{"compound": "SrGe2I6", "space_group": "C2/m", "system": "-2% biaxial strain in the (001) plane", "method": "r2SCAN+rVV10", "volume per atom [Å³ per atom]": 38.6}
{"compound": "C3NTi4", "space_group": "R-3m", "method": "r2SCAN", "volume per atom [Å³ per atom]": 10.0}
{"compound": "V3Co4Zn", "space_group": "R-3m", "method": "PBEsol", "volume per atom [Å³ per atom]": 11.5}
{"compound": "BiClF3K", "space_group": "Pbca", "method": "r2SCAN", "volume per atom [Å³ per atom]": 19.0}
{"compound": "AsInO4", "space_group": "Cmcm", "method": "r2SCAN+rVV10", "volume per atom [Å³ per atom]": 12.8}
{"compound": "SeTiY", "space_group": "P4/nmm", "method": "HSE06", "volume per atom [Å³ per atom]": 22.5}
{"compound": "Fe11LaW", "space_group": "Imm2", "method": "r2SCAN", "volume per atom [Å³ per atom]": 13.8}
{"compound": "ScCu5Zn7", "space_group": "Imm2", "method": "r2SCAN", "volume per atom [Å³ per atom]": 13.7}